Task: estimate the r2SCAN+U result for the (01-15) facet of rhombohedral SrNi2(AsO4)2 (space group R-3) (top layer O, then 2 O).
Answer: magnetic moment within the atomic spheres of the uppermost Ni atoms 1.64 μB

Task: estimate the r2SCAN meta-GGA result for the (010) facet of monoclinic LiSr3IrO6 (space group C2/c) (top layer 2 Sr, then 2 O).
Answer: magnetic moment within the atomic spheres of the uppermost Ir atoms 0.77 μB

Task: estimate the r2SCAN+U result for the (20-1) facet of monoclinic Rb2Mn3O4 (space group C2/c) (top layer O, then MnO).
Answer: magnetic moment within the atomic spheres of the uppermost Mn atoms 3.79 μB

Task: estimate the r2SCAN+U result for the (12-1) facet of monoclinic La3VO5(OH)3 (space group P2_1/m) (top layer H (out of VOH), then O, H, O2H, O, VO (out of VOH) and La).
Answer: magnetic moment within the atomic spheres of the uppermost V atoms 0.71 μB

Task: estimate the r2SCAN meta-GGA result for the (100) facet of orthorhombic Sc5ZrIn6 (space group Immm) (top layer Sc5ZrIn6, then Sc5ZrIn6).
Answer: magnetic moment within the atomic spheres of the uppermost Sc atoms 0.12 μB and magnetic moment within the atomic spheres of the uppermost Zr atoms 0.67 μB

Task: estimate the r2SCAN meta-GGA result for the (001) facet of tetragonal Mg2CrRh5B2 (space group P4/mbm) (top layer half a plane of Mg2CrB2, then 5 Rh).
Answer: magnetic moment within the atomic spheres of the uppermost Cr atoms 3.68 μB

Q: What does r2SCAN meta-GGA give for the (001) facet of tetragonal Fe5B2P (space group I4/mcm) (top layer half a plane of P, then 2 Fe)?
A: The magnetic moment within the atomic spheres of the uppermost Fe atoms is 2.29 μB.

Task: estimate the r2SCAN+U result for the (110) facet of low-temperature clinopyroxene LiCrSi2O6 (top layer 2 O, then 2 Cr).
Answer: magnetic moment within the atomic spheres of the uppermost Cr atoms 2.30 μB

Q: What does r2SCAN meta-GGA give for the (20-1) facet of monoclinic Y2Mn2B2C (space group C2/m) (top layer B, then Mn)?
A: The magnetic moment within the atomic spheres of the uppermost Mn atoms is 2.71 μB.

Task: estimate the r2SCAN meta-GGA result for the (001) surface of Ba2InIrO6 (space group C2/m) (ending in half a plane of In over O).
Answer: magnetic moment within the atomic spheres of the uppermost Ir atoms 1.00 μB

Task: estimate the r2SCAN meta-GGA result for the (110) facet of tetragonal FeCoSn4 (space group I422) (top layer half a plane of Sn, then Sn and FeCo).
Answer: magnetic moment within the atomic spheres of the uppermost Fe atoms 2.77 μB and magnetic moment within the atomic spheres of the uppermost Co atoms 1.32 μB

Task: estimate the r2SCAN+U result for the (001) surface of Ba2MnV2O8(OH) (space group P21/m) (ending in 2 O over Ba).
Answer: magnetic moment within the atomic spheres of the uppermost Mn atoms 3.33 μB

Task: estimate the r2SCAN+U result for the (100) facet of rutile-type NiF2 (top layer F, then Ni).
Answer: magnetic moment within the atomic spheres of the uppermost Ni atoms 1.72 μB